| Formula | Symmetry | Case | Method | Remark | Result |
|---|---|---|---|---|---|
| FePrO3 | Pnma, orthorhombic | - | r²SCAN+U | - | elastic modulus c44 95.7 GPa; elastic modulus c55 80.2 GPa; elastic modulus c66 106 GPa |
| AlGa2In2Sb5 | C222_1, orthorhombic | - | PET-OMat-S+D3(BJ) (machine-learned potential) | - | speed of sound (longitudinal, polycrystalline) 3.808 km/s; polycrystalline transverse sound velocity 2.085 km/s; θD^el 219.8 K |
| BiInS3 | Pnma | In vacancy | r²SCAN+rVV10 with HSE06 band edges | further charges may be stable | emission linewidth at room temperature for electron capture by the -2 charge state 0.33 eV |
| HfLaO2N | I2_12_12_1, orthorhombic | - | DFT-r2SCAN | - | n(O 2p) per atom summed over filled states 4.9; DOS-weighted average of E − E_VBM over occupied O 2p states -3.26 eV; n(N 2p) per atom summed over filled states 4.1; DOS-weighted average of E − E_VBM over occupied N 2p states -1.44 eV |
| AgCu | P6/mmm, hexagonal | - | PET-OMat-S (machine-learned potential) | - | lowest ω_opt(Γ) (< 0 if imaginary) -58.73 cm-1 |
| Sb2Se3 | P2_1/m, monoclinic | - | r²SCAN+SOC | The undoped crystal's own electrons and holes change the coefficient by 10 μV/K or more up to 10¹⁸ per cm³ at 600 K and up to 10¹⁹ at 900 K, and the second set's often at heavier doping and lower temperature too. Those values hang on the gap, and on giving electrons and holes the same relaxation time. r2SCAN usually makes a gap too narrow. HSE06 gives these bands a gap of 0.42 eV | intrinsic conductivity normalised by the relaxation time τ at room temperature 0.010 ×10¹⁸ per Ω m s; intrinsic conductivity normalised by the relaxation time τ at 600 K 0.28 ×10¹⁸ per Ω m s; intrinsic conductivity normalised by the relaxation time τ at 900 K 1.1 ×10¹⁸ per Ω m s |
| SnAg2AsP | P2/m, monoclinic | superlattice with 1/1 periodicity | SevenNet-0 (machine-learned potential) | - | Voigt–Reuss–Hill shear modulus 16.03 GPa; E_VRH 43.85 GPa; polycrystalline Poisson's ratio ν (Hill average) 0.368; speed of sound (longitudinal, polycrystalline) 3.377 km/s; polycrystalline transverse sound velocity 1.543 km/s; θD^el 185.5 K |
| Mg6Ba4F19 | I23, cubic | - | DFT-r2SCAN | - | D_calc 4.15 g/cm³ |
| IrRh2Ni2 | R-3m, rhombohedral | - | r²SCAN+SOC | - | nickel orbital moment m_orb for S ∥ c 0.066 μ_B; orbital contribution to the Ni magnetic moment with spins oriented along the a axis 0.061 μ_B |
| BaAlH5 | Pna21 | holes | HSE06+SOC | - | thermopower at 600 K for a doping level of 1e+18 cm⁻³ 604 μV K⁻¹; thermopower at 600 K for a doping level of 1e+19 cm⁻³ 407 μV K⁻¹; thermopower at 600 K for a doping level of 1e+20 cm⁻³ 216 μV K⁻¹; thermopower at 600 K for a doping level of 1e+21 cm⁻³ 68 μV K⁻¹ |
| MgRa2B6O12 | R-3, rhombohedral | - | DFT-r2SCAN | - | me* (∥ ab) 0.54 m_0; electron effective mass me* along the c direction 0.37 m_0 |
| SrNiGe2 | Cmcm | - | DFT-r2SCAN | - | SC gap 0.11 meV; relative spread of the superconducting gap 89 %; London length λL 53 nm; superconducting coherence length 680 nm; Sommerfeld constant γ including the electron-phonon factor (1 + λ) 7.4 mJ/(K² mol of formula units); N(EF) for both spins 0.54 per eV per atom |
| Sr2Mg3Cu2 | C2/m | (010) surface, ending in Sr2Mg3Cu2 over Sr2Mg3Cu2 | DFT-r2SCAN | - | azimuthally averaged tensile surface stress 0.6 N/m |
| a-Ge20P10Se70 | - | - | r²SCAN+rVV10 | a learned potential made the glass | mean Z*_Ge 2.38 e; mean Z*_P 1.32 e; mean Z*_Se -0.87 e |
| ZnIr2Mg2 | P4/mbm, tetragonal | - | DFT-r2SCAN | - | magnetic moment per atom 0.11 μ_B/atom |
| Ga3Zn13 | Amm2, orthorhombic | - | DFT-r2SCAN | elastically unstable | elastic modulus c44 -13.0 GPa; elastic modulus c55 52.9 GPa; elastic modulus c66 65.1 GPa |